Within G0W0 with spin-orbit coupling, Ba4PtO6 (space group No. 167) is found to have a computed energy band gap of 3.73 eV.